GeSi5C2 [Pmm2]; r2SCAN+SOC; unit-cell volume: 119.0 Å³; number of formula units Z: 1; volume per atom: 14.88 Å³
Sc4AlIn3O12 [P-1]; HSE06; unit-cell volume: 224.8 Å³; number of formula units Z: 1
PbSe [R3m]; r2SCAN; unit-cell volume (hexagonal axes, Z = 18): 1238 Å³
SrLaCu2As2 [P-3m1]; PBEsol; unit-cell volume: 127.3 Å³; number of formula units Z: 1
TiMo2Al2 [P4/mbm]; SCAN; unit-cell volume: 153.8 Å³; number of formula units Z: 2
BeAg2SnTeS3 [P1]; PET-OMat-S (machine-learned potential); unit-cell volume: 189.8 Å³; number of atoms in the cell: 8; volume per atom: 23.72 Å³
MnFe2 [P-3m1]; r2SCAN; unit-cell volume (Z = 1): 30.31 Å³
ZrNi4Ga3 [R-3m]; r2SCAN; unit-cell volume (hexagonal axes): 319.4 Å³; number of formula units Z: 3
Pd4CuGaAs [P4/mmm]; r2SCAN-L; unit-cell volume: 107.8 Å³; number of atoms in the cell: 7; volume per atom: 15.39 Å³
MnPt5Sn [P4/mmm]; r2SCAN; unit-cell volume: 117.9 Å³; number of atoms in the cell: 7
Ti6MnCu4Cd2 [I4/mmm]; r2SCAN; unit-cell volume: 395.5 Å³; number of formula units Z: 2
GaScInN3 [P2/m]; r2SCAN; unit-cell volume: 134.6 Å³; number of atoms in the cell: 12